{"compound": "FePt2Cu", "space_group": "P4/mmm", "method": "GGA-PBEsol", "remark": "not the ground state", "unit cell volume (4 atoms) [Å³]": 53.76}
{"compound": "berndtite (SnS₂)", "space_group": "P-3m1, No. 164", "method": "vdW-DF3-opt2", "unit cell volume [Å³]": 68.49, "number of formula units Z": 1}